{"compound": "TeO2", "space_group": "C2/c", "method": "r²SCAN+rVV10", "pressure coefficient of the highest-frequency mode [cm-1/GPa]": 7.1, "Grüneisen parameter of the highest-frequency mode": 0.30, "minimum mode Grüneisen parameter γ_min (ω ≥ 50 cm-1)": -0.1, "B [GPa]": 29, "measured": "TeO2 (paratellurite, P41212): bulk modulus 44.4 GPa (powder, isothermal, diamond anvil cell XRD)"}
{"compound": "VAl10", "space_group": "Fd-3m", "method": "r²SCAN", "pressure coefficient of the highest-frequency mode [cm-1/GPa]": 7.1, "Grüneisen parameter of the highest-frequency mode": 1.55, "minimum mode Grüneisen parameter γ_min (ω ≥ 50 cm-1)": 0.3, "B [GPa]": 96}